HfW2O8 (P213) by DFT-HSE06 => optical permittivity ε_opt 3.12, optical refractive index 1.77, n_max − n_min 0.000, optical reflectivity at photon energies below Eg 0.077, electronic contribution to the polarizability 19.0 Å³ per formula unit
K4Na2Si6O15 (C2/c) by DFT-r2SCAN => bandgap pressure coefficient αP 92.5 meV/GPa, calculated band gap volume deformation potential -3.99 eV, calculated hydrostatic deformation potential of the lowest direct gap (dE/d ln V) -4.19 eV, bulk modulus of elasticity 43.2 GPa
3R-CuAlO2, holes by HSE06 + spin-orbit coupling => absolute Seebeck coefficient S(T = 600 K) at doping level N = 1e+18 cm⁻³ 863 μV/K, absolute Seebeck coefficient S(T = 600 K) at doping level N = 1e+19 cm⁻³ 665 μV/K, absolute Seebeck coefficient S(T = 600 K) at doping level N = 1e+20 cm⁻³ 466 μV/K, absolute Seebeck coefficient S(T = 600 K) at doping level N = 1e+21 cm⁻³ 267 μV/K
Ca4Mn2O7 (Cmce) by r2SCAN+U => vibrational Helmholtz free energy at 50 K 60 meV per atom, vibrational Helmholtz free energy at 100 K 59 meV per atom, vibrational Helmholtz free energy at 200 K 50 meV per atom, vibrational Helmholtz free energy at 298 K 32 meV per atom, vibrational Helmholtz free energy at 600 K -58 meV per atom, vibrational Helmholtz free energy at 1000 K -233 meV per atom
Sc3Te4 (Pbam) by r2SCAN+rVV10 => C44 30.4 GPa, C55 42.0 GPa, C66 42.2 GPa
monoclinic ZrO2 (P21/c), Ti on Zr's site next to Y on Zr's site by DFT-HSE06 (remark: the host may rearrange around Ti_Zr–Y_Zr(+1)) => binding energy of the complex for (Ti_Zr–Y_Zr)¹⁺ formed from Ti_Zr¹⁺ + Y_Zr⁰ (energy cost of separating the pair) 0.35 eV
Sr3Ca3Au4 (Amm2) by DFT-r2SCAN => density of states at the Fermi energy 0.70 per eV per atom
MnTiVS4 (Cm) by DFT-r2SCAN => bulk modulus K 74 GPa